Computed values

crystal; symmetry; functional; result
ordered Y₂Si₀.₅Ge₀.₅Te; P2/m; DFT-r2SCAN; density of states within about 0.4 eV of the Fermi level 0.158 states/eV per atom
CrNi₂Ga₂; P2/m; DFT-r2SCAN; energy of formation -0.29 eV per atom